DFT results

compound  symmetry  case  functional  remark  result
Au3SnP7  P21/m  Sn vacancy  r2SCAN with HSE06 band edges  further charges may be stable  (3-/4-) level relative to the valence band maximum 0.39 eV; (3-/4-) level's depth below the conduction band minimum 0.08 eV
anorpiment (arsenic trisulfide)  P-1, triclinic  interstitial H  r2SCAN+rVV10 with HSE06 band edges  -  (+/0) level relative to the valence band maximum 1.39 eV; (+/0) level's depth below the conduction band minimum 1.25 eV; (0/-) level relative to the valence band maximum 1.61 eV; (0/-) level's depth below the conduction band minimum 1.03 eV
β-gallium oxide  C2/m, monoclinic  missing O atom next to Al on the Ga site  DFT (r2SCAN)  Al_Ga–v_O(+2) has rearranged away from the named sites  (2+/0) level relative to the valence band maximum 1.89 eV
perovskite potassium magnesium fluoride  -  S on the F site  hybrid DFT (HSE06)  further charges may be stable  (0/-) level relative to the valence band maximum 5.27 eV; (0/-) level's depth below the conduction band minimum 4.34 eV
CoAs2  P21/c  Si on As's site, site 4e at 0.16 0.13 0.83  r2SCAN with HSE06 band edges  -  (0/-) level relative to the valence band maximum 0.01 eV; (0/-) level's depth below the conduction band minimum 0.27 eV
Sr2CN2Cl2  C2/m, monoclinic  O on the Cl site  hybrid DFT (HSE06)  -  (+/0) level relative to the valence band maximum 0.68 eV; (+/0) level's depth below the conduction band minimum 4.78 eV; (0/-) level relative to the valence band maximum 1.40 eV; (0/-) level's depth below the conduction band minimum 4.06 eV
K2ZrB2O6  R-3m, rhombohedral  Nb on the Zr site  r2SCAN with HSE06 band edges  -  (0/-) level relative to the valence band maximum 4.62 eV
CsAsSe2  Pbca, orthorhombic  Sn on the As site  DD-RSH-CAM  further charges may be stable  (0/-) level relative to the valence band maximum 1.09 eV; (0/-) level's depth below the conduction band minimum 1.41 eV
half-Heusler PtDySb  -  missing Dy atom  r2SCAN with HSE06 band edges  4f levels left out  (0/-) level relative to the valence band maximum 0.01 eV; (0/-) level's depth below the conduction band minimum 0.76 eV; (-/2-) level relative to the valence band maximum 0.05 eV; (-/2-) level's depth below the conduction band minimum 0.73 eV; (2-/3-) level relative to the valence band maximum 0.10 eV; (2-/3-) level's depth below the conduction band minimum 0.67 eV
double perovskite tricalcium tungstate  -  Li on the Ca site, Wyckoff position 2a (0, 0, 0)  hybrid DFT (HSE06)  further charges may be stable  (3+/+) level relative to the valence band maximum 1.17 eV; (3+/+) level's depth below the conduction band minimum 3.57 eV; (+/-) level relative to the valence band maximum 1.23 eV; (+/-) level's depth below the conduction band minimum 3.51 eV
cotunnite hafnium oxide  Pnma, orthorhombic  Nb on the Hf site  r2SCAN with HSE06 band edges  further charges may be stable  (0/-) level relative to the valence band maximum 4.08 eV
Ta2Cu3Tl3S8  C2, monoclinic  missing S atom, Wyckoff site 4c, atomic coordinates 0.17, 1.0, 0.93  DD-RSH-CAM  further charges may be stable  (2+/+) level relative to the valence band maximum 0.83 eV; (2+/+) level's depth below the conduction band minimum 2.27 eV; (+/0) level relative to the valence band maximum 1.53 eV; (+/0) level's depth below the conduction band minimum 1.57 eV; (0/-) level relative to the valence band maximum 2.81 eV; (0/-) level's depth below the conduction band minimum 0.29 eV
MgTeO4  P2/c, monoclinic  interstitial H  DD-RSH-CAM  further charges may be stable  (+/-) level relative to the valence band maximum 4.68 eV; (+/-) level's depth below the conduction band minimum 0.65 eV
GaIn3N4  Cm, monoclinic  N antisite on the Ga site  hybrid DFT (HSE06)  -  (2+/+) level relative to the valence band maximum 0.99 eV; (2+/+) level's depth below the conduction band minimum 0.03 eV; (+/0) level relative to the valence band maximum 1.02 eV; (+/0) level's depth below the conduction band minimum 0.00 eV
AgMg2InTe4  I-42m  Sn on In's site  r2SCAN+rVV10 with HSE06 band edges  -  (+/0) level relative to the valence band maximum 1.20 eV; (+/0) level's depth below the conduction band minimum 0.86 eV; (0/-) level relative to the valence band maximum 1.66 eV; (0/-) level's depth below the conduction band minimum 0.40 eV
silicon  -  interstitial Na next to a substitutional Au dopant  DFT (r2SCAN)  -  (+/0) level relative to the valence band maximum 0.15 eV; (0/-) level relative to the valence band maximum 0.58 eV; (-/2-) level relative to the valence band maximum 0.93 eV
LaTmO3  Pnma  La on Tm's site  DD-RSH-CAM  4f levels left out  (0/-) level relative to the valence band maximum 6.29 eV; (0/-) level's depth below the conduction band minimum 1.46 eV; (-/2-) level relative to the valence band maximum 6.47 eV; (-/2-) level's depth below the conduction band minimum 1.27 eV; (2-/3-) level relative to the valence band maximum 6.54 eV; (2-/3-) level's depth below the conduction band minimum 1.21 eV
Al2Fe3Si3  P-1, triclinic  P on the Si site, 2i site at (0.18, 0.98, 0.89)  r2SCAN with HSE06 band edges  -  (+/0) level relative to the valence band maximum 0.48 eV; (+/0) level's depth below the conduction band minimum 0.52 eV
Pt3Rb2S4  Fmmm, orthorhombic  O on the S site  r2SCAN+rVV10 with HSE06 band edges  -  (+/0) level relative to the valence band maximum 0.09 eV; (+/0) level's depth below the conduction band minimum 2.28 eV; (0/-) level relative to the valence band maximum 2.27 eV; (0/-) level's depth below the conduction band minimum 0.09 eV
delafossite copper aluminum oxide  R-3m, rhombohedral  Al antisite on the Cu site  hybrid DFT (HSE06)  -  (2+/+) level relative to the valence band maximum 0.86 eV; (2+/+) level's depth below the conduction band minimum 2.63 eV; (+/0) level relative to the valence band maximum 1.65 eV; (+/0) level's depth below the conduction band minimum 1.83 eV; (0/-) level relative to the valence band maximum 2.97 eV; (0/-) level's depth below the conduction band minimum 0.52 eV
ThNI  P4/nmm  S on N's site  r2SCAN+rVV10 with HSE06 band edges  further charges may be stable  (+/0) level relative to the valence band maximum 3.67 eV; (+/0) level's depth below the conduction band minimum 0.04 eV
LaAs2P3  P21/m  La vacancy  hybrid DFT (HSE06)  -  (0/-) level relative to the valence band maximum 0.02 eV; (0/-) level's depth below the conduction band minimum 0.07 eV
β-Y2Si2O7  C2/m  interstitial H  r2SCAN with HSE06 band edges  -  (+/-) level relative to the valence band maximum 4.22 eV; (+/-) level's depth below the conduction band minimum 2.38 eV
2H-tungsten disulfide  -  interstitial Fe  hybrid DFT (HSE06)  -  (+/0) level relative to the valence band maximum 1.42 eV; (+/0) level's depth below the conduction band minimum 0.16 eV